Computed values

Within DFT-HSE06, monoclinic Na2O3Ti (space group C2/m) (remark: without LO-TO splitting) is found to have a highest-frequency Γ mode without LO–TO splitting of 798 cm^-1.
Within DFT-PBEsol, TiAl (space group P2/m) (remark: without LO-TO splitting) is found to have a highest-frequency Γ mode without LO–TO splitting of 351 cm^-1.
rock-salt scandium monoselenide (space group Fm-3m) was studied in PET-OMAD-S (machine-learned potential) (remark: without LO-TO splitting), where its highest-frequency Γ mode without LO–TO splitting equals 246 cm^-1.
Within DFT-r2SCAN, trigonal CuNiSn (space group P3m1) (remark: without LO-TO splitting) is found to have a highest-frequency Γ mode without LO–TO splitting of 223 cm^-1.